non-crystalline Ga2O3, electrons trapped by the film itself, site average
functional: HSE06
remark: this method missed its lab check; a learned potential made the glass
vertical defect level above Ev, charge state -2 to -1: 1.72 eV
E_CBM − ε_vert(-2→-1): 2.03 eV